formula; symmetry; method; remark; result
Ba2CoO4; Pnma; DFT (r2SCAN); -; volume of the unit cell (Z = 4) 470.1 Å³
WMoS2Se2; P-6m2; GFN1-xTB (tight binding); doubtful: it relaxed to a cell whose proportions differ from the given one's by over 8%; "unit cell volume (6 atoms) 109.3 Å³; volume per atom 18.21 Å³"
rhombohedral PdZnO3; R-3; DFT (r2SCAN); -; "unit-cell volume (hexagonal axes) 317.7 Å³; number of formula units Z 6"
tetragonal TiHfC2; P4/mmm; DFT-PBE; -; "conventional cell volume 46.13 Å³; number of formula units Z 1"
trigonal AlGaSb2; P3m1; DFT-PBEsol; -; "cell volume V 115.8 Å³; number of formula units Z 1"
Rh7Cd; Fm-3m; GFN1-xTB (tight binding); -; "unit cell volume 459.1 Å³; number of atoms in the cell 32; volume per atom 14.35 Å³"
rock-salt potassium bromide; Fm-3m; DFT-PBE; -; conventional cell volume (8 atoms) 304.8 Å³
monoclinic NbTiHf2O8; Cm; DFT-PBEsol; -; "conventional cell volume 324.7 Å³; number of atoms in the cell 24"